NbW2 [Fd-3m, No. 227]
functional: r²SCAN+rVV10
unit-cell volume: 415.2 Å³
number of atoms in the cell: 24

K5Na3Mo4O16 [P1, No. 1]
functional: DFT-r2SCAN
cell volume V (28 atoms): 462.0 Å³

Mg2SSe [Ima2, No. 46]
functional: PET-OMat-S (machine-learned potential)
unit cell volume: 799.3 Å³
number of formula units Z: 8
volume per atom: 24.98 Å³

Mg5PdSn [P4/mmm, No. 123]
functional: SG4
unit cell volume: 146.6 Å³
number of atoms in the cell: 7
volume per atom: 20.95 Å³